DFT results

Compound & Symmetry & Method & Result \\
\hline
La$_3$YSe$_6$ & R-3 & r2SCAN+rVV10 & zz component of the La electric-field-gradient tensor in its principal axis system -7.33 ×10²¹ V/m²; EFG asymmetry parameter η at the La site 0.33; La quadrupolar coupling constant C$_Q$ (absolute value) 36.5 MHz; highest NQR transition frequency for La 7.74 MHz \\
KSeO$_2$F & P2$_1$/m & PBEsol & computed E$_{gap}$ 3.30 eV \\
CdBe4S3Te2 & Imm2 & HSE06 & computed E$_{gap}$ 1.59 eV \\
MnCo$_2$Al$_4$ & R-3m & r2SCAN & K$_0$ 145 GPa \\